Computed values

Task: estimate the r²SCAN result for CaAsP [Pm] (at a temperature of 300 K).
Answer: lattice thermal conductivity (a) 2.8 W/(m K), lattice thermal conductivity (b) 7.3 W/(m K) and lattice thermal conductivity (c) 2.6 W/(m K)

Q: What does r2SCAN+U give for Cs4Ni3F10 [Cmce] (at a temperature of 300 K)?
A: The lattice thermal conductivity (a) is 1.2 W/(m K), the lattice thermal conductivity (b) is 0.70 W/(m K) and the lattice thermal conductivity (c) is 1.1 W/(m K).

Q: What does r²SCAN give for SrZnO2 [Pnma] (at 300 K)?
A: The lattice thermal conductivity (a) is 5.3 W/(m K), the lattice thermal conductivity (b) is 6.5 W/(m K) and the lattice thermal conductivity (c) is 3.9 W/(m K).

Task: estimate the r2SCAN+U+rVV10 result for Sr2FeO3Br [P4/nmm] (at a temperature of 300 K).
Answer: lattice thermal conductivity (a) 5.4 W/(m K) and lattice thermal conductivity (b) 5.4 W/(m K)

Task: estimate the r2SCAN+rVV10 result for Y2Te2S [Ibam] (at a temperature of 300 K).
Answer: lattice thermal conductivity 1.8 W/(m K), isotopically pure lattice thermal conductivity 1.8 W/(m K), lattice thermal conductivity in 100 nm grains 1.5 W/(m K), lattice thermal diffusivity 1.4 mm²/s, isochoric heat capacity 1.35 MJ/(m³ K) and heat capacity weighted anharmonic linewidth percent of frequency 3.0

Q: What does r²SCAN give for SrMg2WN4 [Pmn2_1] (at a temperature of 600 K)?
A: The lattice thermal conductivity (a) is 6.1 W/(m K), the lattice thermal conductivity (b) is 3.1 W/(m K) and the lattice thermal conductivity (c) is 4.1 W/(m K).

Q: What does r2SCAN+U give for K2Co(H2P2O7)2·2H2O [P-1] (at a temperature of 300 K)?
A: The lattice thermal conductivity (a) is 1.4 W/(m K), the lattice thermal conductivity (b) is 1.1 W/(m K) and the lattice thermal conductivity (c) is 1.3 W/(m K).

Task: estimate the r2SCAN+U result for åkermanite-type Sr2CoSi2O7 (at a temperature of 300 K).
Answer: lattice thermal conductivity (a) 2.2 W/(m K), lattice thermal conductivity (b) 2.2 W/(m K) and lattice thermal conductivity (c) 1.9 W/(m K)

Q: What does r²SCAN give for R-Nb2O5 (at a temperature of 600 K)?
A: The lattice thermal conductivity (a) is 3.7 W/(m K), the lattice thermal conductivity (b) is 5.3 W/(m K) and the lattice thermal conductivity (c) is 5.4 W/(m K).

Q: What does r²SCAN give for HgBeSe2 [I-42d] (at a temperature of 300 K)?
A: The lattice thermal conductivity (a) is 1.5 W/(m K), the lattice thermal conductivity (b) is 1.5 W/(m K) and the lattice thermal conductivity (c) is 1.4 W/(m K).

Task: estimate the r2SCAN+U result for rhombohedral La2CoMnO6 (at a temperature of 300 K).
Answer: lattice thermal conductivity (a) 2.2 W/(m K), lattice thermal conductivity (b) 2.2 W/(m K) and lattice thermal conductivity (c) 2.6 W/(m K)

Task: estimate the r²SCAN result for paramelaconite (Cu4O3) (at a temperature of 600 K).
Answer: lattice thermal conductivity (a) 7.1 W/(m K), lattice thermal conductivity (b) 7.1 W/(m K) and lattice thermal conductivity (c) 5.7 W/(m K)

Q: What does r²SCAN give for SrLa2Ta2N6 [I4/mmm] (at 300 K)?
A: The lattice thermal conductivity (a) is 6.6 W/(m K), the lattice thermal conductivity (b) is 6.6 W/(m K) and the lattice thermal conductivity (c) is 2.4 W/(m K).

Task: estimate the r2SCAN+rVV10 result for Ca5Se4S [Immm] (at a temperature of 300 K).
Answer: lattice thermal conductivity (a) 12 W/(m K), lattice thermal conductivity (b) 13 W/(m K) and lattice thermal conductivity (c) 8.9 W/(m K)

Q: What does r2SCAN+rVV10 give for WTeSe [P-6m2] (at a temperature of 300 K)?
A: The lattice thermal conductivity is 23 W/(m K), the isotopically pure lattice thermal conductivity is 24 W/(m K), the lattice thermal conductivity in 100 nm grains is 11 W/(m K), the lattice thermal diffusivity is 14 mm²/s, the isochoric heat capacity is 1.70 MJ/(m³ K) and the heat capacity weighted anharmonic linewidth percent of frequency is 0.28.

Task: estimate the r2SCAN+rVV10 result for MgCdZn2Se4 [I-42m] (at a temperature of 300 K).
Answer: lattice thermal conductivity 7.0 W/(m K), isotopically pure lattice thermal conductivity 7.3 W/(m K), lattice thermal conductivity in 100 nm grains 3.5 W/(m K), lattice thermal diffusivity 4.4 mm²/s, isochoric heat capacity 1.58 MJ/(m³ K) and heat capacity weighted anharmonic linewidth percent of frequency 1.1